Crystal & Symmetry & Theory & Result \\
\hline
cubic CdAu$_{3}$ & Pm$\bar{3}$m & GGA-PBE & volume of the unit cell 74.29 Å³; number of atoms in the cell 4 \\
NaCl-type NpTe & - & r²SCAN+rVV10 & unit cell volume (Z = 4) 246.6 Å³ \\
trigonal BiSnKAs$_{2}$ & P3m1 & r²SCAN+rVV10 & volume of the conventional unit cell (5 atoms) 149.7 Å³ \\
tetragonal CaSr$_{3}$Cl$_{8}$ & I4/mmm & r²SCAN & volume of the unit cell 663.6 Å³; number of formula units Z 2 \\